MgMnPa2O8 in C2 by DFT-r2SCAN → θ_CW -6.3 K
GdAgS2 in P4_12_12 by DFT-r2SCAN → θ_CW -24 K